{"formula": "Sr₃CaMn₂Ti₂O₁₂", "sg": "Cmm2, No. 35", "xc": "r²SCAN+U shifted to the HSE06 gap", "theoretical absorption onset relative to the band gap [eV]": 0.54, "direct absorption onset at α = 10 μm⁻¹ [eV]": 2.91, "direct contribution to the absorption coefficient at 589 nm [per μm]": 0.00, "ideal solar cell efficiency for a 0.5 μm thick absorber with direct absorption only [%]": 9.5}
{"formula": "Li₂RuCdH₆", "sg": "Cm, No. 8", "xc": "r²SCAN shifted to the HSE06 gap", "n(0)": 1.83, "electronic dielectric constant": 3.34, "refractive index at 589 nm": 1.88, "static electronic birefringence": 0.254, "birefringence at a wavelength of 589 nm": 0.290, "Abbe no.": 24}
{"formula": "Ga₂SbSe₄", "sg": "P4/nnc, No. 126", "xc": "G0W0 with spin-orbit coupling", "theoretical band gap [eV]": 2.64}
{"formula": "Heusler NbRu₂Al", "case": "Pd incorporated on the Al sublattice, 1 in every 8 substituted", "xc": "r2SCAN", "density of states within about 0.4 eV of the Fermi energy [states/eV per atom]": 0.388}
{"formula": "Ca2HfZrO6", "sg": "P21/c", "case": "electrons", "xc": "HSE06 + SOC", "max. power factor/τ (Seebeck magnitude ≥ 100 μV/K, T = 300 K) [×10¹⁰ W/(m K² s)]": 6.1}
{"formula": "AgBC₄N₄ (silver tetracyanoborate)", "sg": "P4̄3m, No. 215", "xc": "HSE06", "theoretical band gap [eV]": 5.98}
{"formula": "AgCr(PO₄)₂", "sg": "P1̄, No. 2", "xc": "r²SCAN+U", "phonon free energy at 50 K [meV/atom]": 88, "phonon free energy at 100 K [meV/atom]": 87, "phonon free energy at 200 K [meV/atom]": 79, "phonon free energy at 298 K [meV/atom]": 65, "phonon free energy at 600 K [meV/atom]": -9, "phonon free energy at 1000 K [meV/atom]": -160}
{"formula": "RbLiCeCl6", "sg": "P-31c", "xc": "r²SCAN+rVV10", "heat of formation [eV atom⁻¹]": -2.27}
{"formula": "Hg₂ZnSeTe₂", "sg": "Imm2, No. 44", "case": "uniaxially strained by -3.6% along [100], zero transverse strain", "xc": "PBEsol", "lowest zone-center optical phonon frequency (negative if imaginary) [cm-1]": 13.06}
{"formula": "FeO(O₂)(SO₄)", "sg": "P1̄, No. 2", "xc": "r²SCAN+rVV10", "log-log slope of magnetic moment versus volume": 0.05, "modulus of hydrostatic compression [GPa]": 14.9}
{"formula": "CaLa2Te4", "sg": "I-42d", "xc": "r²SCAN and r²SCAN+rVV10", "highest polar longitudinal optical phonon frequency [cm-1]": 190}
{"formula": "MnCo2Pt", "sg": "P4/mmm", "xc": "PBEsol", "lowest zone-center optical phonon frequency (negative if imaginary) [cm-1]": 161.2}
{"formula": "Rh₃Se₈ in contact with Si(001)", "xc": "r²SCAN with HSE06 band edges", "remark": "this method failed its lab check", "Φ_Bn [eV]": 0.23, "Φ_Bp [eV]": 0.89}
{"formula": "MgIn4Sn", "sg": "P-6m2", "xc": "r2SCAN", "resistivity × MFP, worst axis [×10⁻¹⁶ Ω m²]": 8.91}
{"formula": "Sc3O3(AsO4)", "sg": "R3m", "xc": "r2SCAN", "electron occupation of the 3d subshell per scandium atom": 1.2, "centroid of the occupied Sc 3d PDOS (E_VBM = 0) [eV]": -1.92, "electron occupation of the 4s subshell per arsenic atom": 0.5, "centroid of the occupied As 4s PDOS (E_VBM = 0) [eV]": -8.29, "electron occupation of the 4p subshell per arsenic atom": 1.1, "centroid of the occupied As 4p PDOS (E_VBM = 0) [eV]": -4.77}
{"formula": "TiTcO₄", "sg": "I4̄m2, No. 119", "xc": "r²SCAN+U", "remark": "not an altermagnet", "maximum spin polarization of the current over all directions [%]": 0.00, "maximum altermagnetic spin splitting [eV]": 0.00, "mean altermagnetic band splitting [eV]": 0.000}